DFT results

* cubic CaIn₂O₄ (Fd-3m, No. 227), indium-site tin (SnIn), optimal growth conditions for forming the defect: r2SCAN with HSE06 band edges formation energy with Fermi level in mid gap -1.02 eV
* Cd3(AsO4)2 (P21/c), C on O's site, site 4e at 0.12 0.56 0.11: r2SCAN with HSE06 band edges (remark: further charges may be stable) zero phonon line (electron capture at charge +3) 1.82 eV, relaxation energy (electron capture at charge +3) 1.31 eV, mean phonon energy (electron capture at charge +3) 62 meV, lower bound on the Huang Rhys factor (electron capture at charge +3) 21.1, classical barrier to nonradiative capture (electron capture at charge +3) 0.05 eV
* monoclinic C₁₄H₈Cl₂O₂ (P2/c, No. 13): r2SCAN+rVV10 elastic constant (C46) 0.0 GPa
* hexagonal BaH₆KLu (P-6m2, No. 187): hybrid DFT (HSE06) theoretical band gap 3.89 eV